crystal & space group & theory & result \\
\hline
hexagonal In$_3$Zr$_4$ & P6/mmm & MS0 & volume of the unit cell 153.6 Å³; number of formula units Z 1; volume per atom 21.94 Å³ \\
tetragonal AuNi$_3$Sr$_2$Sb$_4$ & P$\bar{4}$m2 & r²SCAN & volume of the unit cell (Z = 1) 217.4 Å³ \\
HfSi7C4Ge4 & P3m1 & rev-vdW-DF2 & volume of the unit cell (16 atoms) 242.3 Å³ \\
high-pressure orthorhombic FeP$_4$ & - & r2SCAN+rVV10 & volume of the unit cell (20 atoms) 279.4 Å³; volume per atom 13.97 Å³ \\